Calculated properties

* Sr5Ag3 (space group I4/mcm): r2SCAN meta-GGA ħω_p 2.37 eV, r.m.s. Fermi speed 3.54 ×10⁵ m/s, interconnect figure of merit ρλ 33.1 ×10⁻¹⁶ Ω m², lowest plasma frequency ωp 2.25 eV, maximum plasma energy ħω_p 2.42 eV, ρ × λ (best axis) 31.6 ×10⁻¹⁶ Ω m²
* tetragonal NbPd9Zr2 (space group P4/mmm): r2SCAN meta-GGA D(EF) 0.49 per eV per atom
* triclinic C15H17N5O2 (space group P-1): r2SCAN+rVV10 mean Bader basin volume V_Bader of C 9.0 Å^3, mean Bader basin volume V_Bader of H 6.6 Å^3, mean Bader basin volume V_Bader of O 15.1 Å^3, mean Bader basin volume V_Bader of N 12.9 Å^3
* Ba3Ca(CN2)N2 (space group Pnma): r2SCAN meta-GGA electron effective mass along b 0.56 m₀, electron m* (∥ a) 1.4 m₀, electron mass parallel to the c-axis 1.5 m₀
* Mn3O4 (space group I41/amd): B3LYP spin moment at the Mn site 4.04 μ_B [observed: ordered moment = 4.34 μB (hausmannite, for Mn, 4.7 K, tetrahedral A site)]
* film of Ga2O3(01-12) [R-3c] on K2S3(010) [Cmc21]: r2SCAN+rVV10 work of separation 0.901 J/m², shortest interatomic distance across the interface 2.47 Å, potential step due to the interface dipole 2.59 eV
* cubic CuMgPtZn (space group F-43m): r2SCAN meta-GGA heat of formation -0.46 eV/atom
* orthorhombic MnO2Zn (space group Pna21): r2SCAN+U calculated band gap of the nonpolar reference structure 0.37 eV
* CuGa2AsTe2 (space group I-4m2), at 300 K: r2SCAN+rVV10 frequency ω at which the normalized cumulative κL of 100 nm grains reaches 50% 60 cm⁻¹, frequency ω at which the normalized cumulative κL of 100 nm grains reaches 90% 114 cm⁻¹
* hexagonal AgAuLa (space group P-6m2): r2SCAN meta-GGA CIELAB lightness 80, CIELAB a* (+ red, − green) 1, CIELAB b* (+ yellow, − blue) 4, CIELAB chroma C* 4
* TaZn2 (space group P63/mmc): r2SCAN meta-GGA average partial charge on tantalum by Bader partitioning 0.63 e, average partial charge on zinc by Bader partitioning -0.31 e
* trigonal Cl8Cs3Mn2Rb (space group P-3m1): r2SCAN+U+rVV10 distance between the nearest manganese and chlorine atoms 2.31 Å, distance between the nearest rubidium and chlorine atoms 3.05 Å, distance between the nearest cesium and chlorine atoms 3.27 Å
* monoclinic C10H6AgNO2 (space group C2/c): r2SCAN+rVV10 elastic stiffness constant C11 47.5 GPa, elastic stiffness constant C12 26.0 GPa, elastic stiffness constant C13 26.0 GPa, elastic stiffness constant C22 36.4 GPa, elastic stiffness constant C23 17.0 GPa, elastic stiffness constant C33 23.6 GPa
* MnPd2Ag (space group P4/mmm), at 16 GPa: PBEsol+DMFT long-time d-shell moment in the paramagnet (maximum over sites) 3.979 μ_B, maximum short-time (τ = 0) d-shell moment 4.068 μ_B
* MgHgSn2As4 (space group I-4): r2SCAN+rVV10 principal EFG component Vzz at the Mg site 0.39 ×10²¹ V/m², magnesium electric field gradient (EFG) asymmetry parameter 0.00, magnitude of e²qQ/h at the Mg site 1.88 MHz, highest-frequency Mg NQR line 0.564 MHz, principal EFG component Vzz at the As site -17.3 ×10²¹ V/m², arsenic electric field gradient (EFG) asymmetry parameter 0.54
* glassy In36.2Si3.1O60.6: r2SCAN+rVV10 (remark: a learned potential made the glass) optical dielectric constant 4.32, static dielectric constant ε0 14.6